| Compound | Symmetry | Case | Functional | Remark | Result |
|---|---|---|---|---|---|
| corundum V2O3 | R-3c | -2% biaxial strain in the (10-10) plane | PBEsol+DMFT | - | electronic specific-heat coefficient γ 33.720 mJ/(mol K²) |
| Sr2NiO3Cl | P4/nmm | - | PBEsol+DMFT | - | electronic specific-heat coefficient γ 35.854 mJ/(mol K²) |
| Hf5TaFe6 | Cmmm | - | r²SCAN | - | E_above_hull 73 meV/atom; cohesive energy (E_coh) 5.77 eV/atom; total density of states (TDOS) at EF 0.34 per eV per atom; bare electronic specific heat coefficient γ 9.7 mJ/(mol K²); ρ_calc 12.8 g/cm3; formation energy per atom including spin-orbit coupling -0.133 eV/atom |
| cesium scandium molybdate (CsScMo2O8) | P-3m1 | - | PBEsol, harmonic, at constant volume | - | constant-volume heat capacity at 298 K (PBEsol, harmonic approximation) 229 J/(mol K) |
| amorphous aluminum phosphorus boron oxide (P/(Al+P+B) = 0.25, B/(Al+P+B) = 0.11) | - | - | r2SCAN+rVV10 | a learned potential made the glass | S_vib(300 K) 1.62 k_B per atom; ZPVE 101 meV/atom |
| GaRhO3 | R-3 | - | r²SCAN | - | heat capacity Cv at 50 K 8.0 J/(mol K); heat capacity Cv at 100 K 29.5 J/(mol K); heat capacity Cv at 200 K 68.5 J/(mol K); heat capacity Cv at 298 K 91.0 J/(mol K); heat capacity Cv at 600 K 114.5 J/(mol K); heat capacity Cv at 1000 K 121.0 J/(mol K) |
| Sr2PtAg | Amm2 | - | r²SCAN | - | E_above_hull 18 meV/atom; cohesive energy (E_coh) 3.64 eV/atom; total density of states (TDOS) at EF 0.41 per eV per atom; bare electronic specific heat coefficient γ 3.88 mJ/(mol K²); ρ_calc 6.96 g/cm3; formation energy per atom including spin-orbit coupling -0.570 eV/atom |
| Co4GaGe3 | R3 | - | r2SCAN, harmonic | - | upper bound over lower bound of the lowest forbidden phonon frequency range (DFT-r2SCAN, 1 if there is none) 1.04; zero-point energy EZP from r2SCAN phonons 36.8 meV/atom; r2SCAN phonon entropy Sph(298 K) 228.0 J/(mol K) |